Calculated properties

Formula; Space group; Case; Functional; Remark; Result; measured
(100)-oriented monoclinic CaI4Tl2 surface; C2/m, no. 12; d_slab = 13.0 Å; r2SCAN; doubtful: it includes the strain energy of another functional's geometry; surface energy per unit area 0.07 J/m^2; -
monoclinic (NH4)2C8O4F4; C2/m, no. 12; -; r2SCAN+rVV10; -; "Pugh's ratio B/G 3.22; longitudinal speed of sound 4.79 km/s; transverse speed of sound 2.24 km/s; average acoustic velocity 2.52 km/s; θD 364 K; κL,min 1.2 W m⁻¹ K⁻¹"; -
karrooite (MgO5Ti2); -; -; optB88-vdW; -; "G (polycrystalline average) 73.4 GPa; E (polycrystalline average) 192 GPa; polycrystalline Poisson's ratio ν 0.309; elastic constant C11 312 GPa; elastic constant C12 150 GPa; elastic constant C13 106 GPa"; Young's modulus 250 GPa (298 K)
tetragonal RhSiZr4; P4/mcc, no. 124; -; r2SCAN; -; "interband ε2 at 3 eV 15; interband ε2 at 5 eV 8.9"; -
tetragonal La4O2Sn3Sr2; I4/mmm, no. 139; -; r2SCAN; -; formation enthalpy -1.68 eV/atom; -
SrMgPd2Ga; I-4m2; -; r2SCAN; -; "volume-normalised absorption cross-section of a small spherical particle in water over 400–700 nm 30 μm²/μm³; volume-normalised absorption cross-section of a small spherical particle in water over 700–1350 nm 3.9 μm²/μm³"; -
monoclinic GePtS3; C2/m, no. 12; 300 K; r2SCAN+rVV10; -; "phonon thermal conductivity along the a axis 1.6 W m⁻¹ K⁻¹; b-axis lattice thermal conductivity 55 W m⁻¹ K⁻¹; κL along c 1.9 W m⁻¹ K⁻¹"; -
triclinic C6H12N2O7Te; P-1, no. 2; -; r2SCAN + spin-orbit coupling; -; "hole-band spin splitting 0.00 meV; VB spin-splitting coefficient α 0.00 eV Å; conduction band spin-splitting energy 0.00 meV; spin-splitting coefficient α for conduction electrons 0.00 eV Å"; -
monoclinic Cl3O10Se2Sm5; C2/m, no. 12; -; HSE06; 4f levels left out; calculated E_gap 5.32 eV; -
rhombohedral Fe8MnY3; R3m, no. 160; -; r2SCAN; -; "manganese electric field gradient (Vzz) -0.39 ×10²¹ V/m²; η of the EFG at Mn 0.00; abs(CQ) for Mn 3.14 MHz; highest Mn NQR frequency 0.942 MHz"; -
orthorhombic C6H4Cu2N2S2; Ama2, no. 40; -; r2SCAN+rVV10 shifted to the HSE06 gap; -; "calculated onset–gap separation (E_onset − E_gap) 0.13 eV; direct optical absorption onset E_onset at 10 μm⁻¹ 3.33 eV; α at 589 nm (direct transitions only) 0.00 per μm; limiting efficiency of a 0.5-micrometre-thick solar cell based on the direct absorption spectrum 10.0 %"; -
CrSnO4; P21/c; at 300 K; r2SCAN+U; -; "a-axis lattice thermal conductivity of a single 100 nm grain 8.7 W m⁻¹ K⁻¹; intragrain lattice thermal conductivity along b for a grain size of 100 nm 8.5 W m⁻¹ K⁻¹; lattice thermal conductivity κL of an individual 100 nm crystallite along the c axis 10 W m⁻¹ K⁻¹"; -
Co2Ga2Sn; P-3m1; -; r2SCAN; The state that began with all its spins parallel has lost its moments, and lies 4.9 meV per spin above this order in r2SCAN, which is far less than parallel spins do in the model. So its spins don't follow the model, and none of these values can be relied on; site-averaged Co spin moment (incl. induced contributions) 0.56 μ_B; -
orthorhombic CaNb2O6 (010) on tetragonal ZrO2 (100), lattice match 2; -; -; r2SCAN+rVV10; -; "ideal work of separation (W_sep) 1.82 J/m^2; shortest interatomic distance across the interface 1.91 Å; interface dipole Δ 1.20 eV"; -
orthorhombic Sn3V12W; Pmmm, no. 47; -; r2SCAN; -; DOS(EF) (with SOC) 1.04 per eV per atom; -
cubic Mn4SnTi; F-43m, no. 216; -; r2SCAN; -; DOS(EF) (with SOC) 0.85 per eV per atom; -
monoclinic Cd2Se3TeZn2; Pm, no. 6; -; HSE06; -; V/N 27.5 Å^3/atom; -
orthorhombic Au2Ca5Pt2; Cmce, no. 64; -; r2SCAN; -; formation enthalpy -0.87 eV/atom; -
orthorhombic CoCu2In2Ni3; Fmmm, no. 69; -; r2SCAN; -; net magnetization 0.19 Bohr magnetons per atom; -
tetragonal Al2MoZn; I4/mmm, no. 139; -; PBEsol+DMFT; -; "largest persistent d-electron local moment in the paramagnet 0.000 μ_B; largest unscreened (instantaneous) d-shell local moment 1.684 μ_B; mass enhancement m*/m 1.085"; -
orthorhombic Br4CsK3; Cmmm, no. 65; -; r2SCAN+rVV10 shifted to the HSE06 gap; -; "refractive index in the long-wavelength limit 1.62; ε∞ 2.61; real part of the complex refractive index at 589 nm 1.64; long-wavelength birefringence 0.002; birefringence at 589 nm 0.002; Abbe number Vd 38"; -
SrCuAs; P63/mmc; -; HSE06 + spin-orbit coupling; -; "intrinsic Seebeck coefficient along the a axis at 300 K 420 μV K⁻¹; intrinsic Seebeck coefficient along the a axis at 600 K 206 μV K⁻¹; intrinsic Seebeck coefficient along the a axis at 900 K 153 μV K⁻¹; intrinsic Seebeck coefficient along the c axis at 300 K 414 μV K⁻¹"; -
rhombohedral AlB2InO6; R-3, no. 148; -; r2SCAN; -; formation enthalpy -2.63 eV/atom; -
tetragonal AlGaLi2Se4; I-4, no. 82; 300 K; r2SCAN; -; "lattice heat conductivity 10 W m⁻¹ K⁻¹; lattice thermal conductivity κ_pure of isotopically pure material 10 W m⁻¹ K⁻¹; κL at 100 nm grain size 4.7 W m⁻¹ K⁻¹; lattice thermal diffusivity 6.3 mm²/s; volumetric heat capacity at constant volume 1.60 MJ/(m³ K); Cv-weighted anharmonic phonon linewidth as % of frequency 1.0"; -